With DFT (r2SCAN), we obtain for hexagonal ScBe4B (space group #191) a total magnetic moment per formula unit of 0.00 μB.
With hybrid DFT (HSE06), we obtain for monoclinic AuHf2Ti9O24 (space group #3) a total magnetic moment per formula unit of 0.00 μB.
Calculations on monoclinic CrVO3 (space group #11) with r2SCAN+U yield a total magnetic moment per formula unit of 0.00 μB.
Calculations on cubic Fe5O8 (space group #212) with r2SCAN+U yield a total magnetic moment per formula unit of 4.00 μB.
Calculations on Li2EuIn2Ge2 (space group R-3m) with r2SCAN+rVV10 (remark: the magnetic order is undecided) yield a total magnetic moment per formula unit of 0.00 μB.
With DFT (r2SCAN), we obtain for LaTa2Ir2 (space group I4/mmm) a total magnetic moment per formula unit of 0.00 μB.
With DFT (r2SCAN), we obtain for hexagonal ScInO3 (space group #194) a total magnetic moment per formula unit of 0.00 μB.
With DFT (r2SCAN), we obtain for Bi4PdO5(SO4)2 (space group P-4) a total magnetic moment per formula unit of 0.00 μB.
Calculations on rhombohedral Ac2Rh3Zn (space group #166) with DFT (PBE) yield a total magnetic moment per formula unit of 0.00 μB.
With optB88-vdW, we obtain for tetragonal dimanganese antimonide a total magnetic moment per formula unit of 1.4 μB.
With DFT (PBE), we obtain for hexagonal lanthanum oxysulfide a total magnetic moment per formula unit of 0.00 μB.
Calculations on monoclinic Li3In2I5 (space group #12) with r2SCAN+rVV10 yield a total magnetic moment per formula unit of 0.00 μB.
Calculations on orthorhombic ZrTi2Be2B2 (space group #65) with DFT (r2SCAN) yield a total magnetic moment per formula unit of 0.00 μB.
Calculations on monoclinic BaAgCoF6 (space group #9) with PBE+U (remark: another spin order may be lower) yield a total magnetic moment per formula unit of 4.00 μB.
Calculations on Mn4FeCoAl2 (space group P-4m2) with r2SCAN+rVV10 yield a total magnetic moment per formula unit of 1.81 μB.
With hybrid DFT (HSE06), we obtain for XA-type Fe2CoSi (remark: in its own antiferromagnetic order) a total magnetic moment per formula unit of 0.00 μB.
With DFT (r2SCAN), we obtain for monoclinic Ca2YbSbO6 (space group #7) a total magnetic moment per formula unit of 1.0 μB.
Calculations on triclinic Y16FeSe15S16 (space group #1) with DFT (r2SCAN) (remark: the magnetic order is undecided) yield a total magnetic moment per formula unit of 3.00 μB.
Calculations on B20 MnSi (space group P213) with DFT (PBE) yield a total magnetic moment per formula unit of 0.98 μB.
Calculations on CaAl2O4 (space group Cmcm) with DFT (r2SCAN) yield a total magnetic moment per formula unit of 0.00 μB.
Calculations on rhombohedral Sc2CoFeO6 (space group #146) with DFT (PBE) (remark: other calculations of this phase find no net moment) yield a total magnetic moment per formula unit of 1.0 μB.
Calculations on monoclinic NiTa2Se7 (space group #12) with DFT (r2SCAN) yield a total magnetic moment per formula unit of 0.00 μB.
Calculations on Ag18PdN6Se5O18 (space group P1) with DFT (r2SCAN) yield a total magnetic moment per formula unit of 0.00 μB.
With DFT (r2SCAN), we obtain for LaRu2FeO6 (space group R3) (remark: another spin order may be lower) a total magnetic moment per formula unit of 4.93 μB.
Calculations on cubic MnPd6Pt (space group #225) with DFT (r2SCAN) yield a total magnetic moment per formula unit of 6.71 μB.
With DFT (r2SCAN), we obtain for ZrFe5Ge (space group P4/nmm) a total magnetic moment per formula unit of 13.03 μB.
With DFT (r2SCAN), we obtain for CuAlF5 (space group Immm) (remark: other calculations of this phase find no net moment) a total magnetic moment per formula unit of 1.00 μB.
Calculations on orthorhombic HfVO4 (space group #65) with WC (remark: other calculations of this phase find no net moment) yield a total magnetic moment per formula unit of 1.00 μB.
Calculations on Si3B4O12 (space group R3) with DFT (PBE) yield a total magnetic moment per formula unit of 0.00 μB.
Calculations on orthorhombic NiCu3 (space group #65) with DFT (r2SCAN) (remark: the magnetic order is undecided) yield a total magnetic moment per formula unit of 0.33 μB.
Calculations on tetragonal La2FeAlO6 (space group #123) with DFT (PBE) (remark: doubtful: the run may have ended in a false, metastable or unconverged electronic or spin state; another spin order may be lower) yield a total magnetic moment per formula unit of 2.33 μB.
With DFT (r2SCAN), we obtain for GdCo2Cu3 (space group P6/mmm) a total magnetic moment per formula unit of 4.73 μB.